Calculated properties

Within AM05, tetragonal Cd$_3$Ni$_2$Pd (space group P4/mmm, tetragonal) (remark: doubtful: it relaxed to a cell whose proportions differ from the given one's by over 8%) is found to have a volume of the unit cell (6 atoms) of 89.11 Å³.

monoclinic BaFe$_2$MnO$_6$ (space group C2/m, monoclinic) was studied in GGA-PBE, where its unit-cell volume equals 285.2 Å³ and its number of formula units Z equals 2.

Within r2SCAN+D3, rock-salt strontium telluride is found to have a volume of the unit cell (8 atoms) of 295.7 Å³.

Within r²SCAN, tetragonal Ba$_3$O$_9$Tc$_2$Ti (space group P4/mmm, tetragonal) is found to have a cell volume V of 389.7 Å³ and a number of atoms in the cell of 30.